{"formula": "GaO", "sg": "P41212", "case": "O vacancy", "xc": "r2SCAN with HSE06 band edges", "unpaired electron number in the q = +2 state": 0.00, "unpaired electron number in the q = 0 state": 0.00, "unpaired electron number in the q = -1 state": 1, "unpaired electron number in the q = -2 state": 0.00}
{"formula": "CaCu2SnS4", "sg": "I-42m", "xc": "DFT-r2SCAN", "Froehlich coupling parameter of the electron polaron": 0.388, "polaronic binding energy of a conduction electron [meV]": 14, "polaron effective mass m*p (electron) [m_0]": 0.26, "average LO phonon energy [meV]": 35}
{"formula": "W3Mo", "sg": "Fm-3m", "case": "(331)-oriented surface", "xc": "DFT-r2SCAN", "WF [eV]": 4.39}
{"formula": "Bi2CuZrS5", "sg": "Cmc21", "xc": "r2SCAN+rVV10", "N(EF) with SOC [per eV per atom]": 0.22}
{"formula": "La6RuAu5", "sg": "Immm", "xc": "DFT-r2SCAN", "electronic density of states at the Fermi level N(EF) [per eV per atom]": 0.80}
{"formula": "FeNi2Ge2", "sg": "Cm", "case": "(100)-oriented surface", "xc": "DFT-r2SCAN", "E_surf [J m⁻²]": 1.40}
{"formula": "InTlCl6", "sg": "R-3", "xc": "DFT (LDA)", "elastic stiffness c33 [GPa]": 59.98, "elastic stiffness c44 [GPa]": 21.65, "VRH Poisson's ratio": 0.330, "longitudinal wave velocity of the polycrystalline aggregate [km/s]": 3.780, "speed of sound (shear waves, polycrystal) [km/s]": 1.904, "θD^el [K]": 222.9}
{"formula": "La2Pd4CuSn3", "sg": "P-4m2", "xc": "DFT-r2SCAN", "5d-projected local density of states at the Fermi level per eV per lanthanum atom": 0.84, "4f-projected local density of states at the Fermi level per eV per lanthanum atom": 0.096, "4d-projected local density of states at the Fermi level per eV per palladium atom": 0.27, "3d-projected local density of states at the Fermi level per eV per copper atom": 0.14, "5s-projected local density of states at the Fermi level per eV per tin atom": 0.047, "5p-projected local density of states at the Fermi level per eV per tin atom": 0.63}